{"compound": "YSc2GaN4", "space_group": "P1", "system": "P1 order with 50% unlike pairs", "method": "HSE06", "computed E_gap [eV]": 1.8}
{"compound": "ordered Zn0.6Cd0.2Hg0.2Se0.2Te0.8", "space_group": "Pm", "method": "r2SCAN0", "computed E_gap [eV]": 1.7}